With r2SCAN with HSE06 band edges, we obtain for a film of Sc3CoC4 on SiGe(110) (remark: this method failed its lab check) an electron barrier height of 0.49 eV and a hole barrier height of 0.55 eV.

With r²SCAN, we obtain for tetragonal Zn3BeTe4 (P-4m2) (-1.2% (100) biaxial strain) a softest optical mode frequency at q = 0 (negative if unstable) of 50.80 cm⁻¹, an average high-frequency dielectric constant of 7.589 and a long-wavelength refractive index n_∞ averaged over polarisation directions of 2.755.

Calculations on HfTiC (Pmn21) with HSE06 yield a heat of formation of -0.71 eV atom⁻¹.

With r²SCAN, we obtain for tetragonal Ni3MoCa2P4 (P-4m2) a Ca 3d partial density of states at the Fermi level per eV per Ca atom of 0.15, a Mo 4d partial density of states at the Fermi level per eV per Mo atom of 0.67, a Ni 3d partial density of states at the Fermi level per eV per Ni atom of 0.30 and a P 3p partial density of states at the Fermi level per eV per P atom of 0.15.